{"formula": "ordered Sn0.75Ge0.25", "sg": "Pna21, No. 33", "case": "temperature: 300, bands: hse06, doping: 20", "xc": "Boltzmann transport in two models of scattering (r2SCAN's bands fitted to HSE06's, with spin-orbit coupling)", "two-signed S(300 K) [μV/K]": 0.0}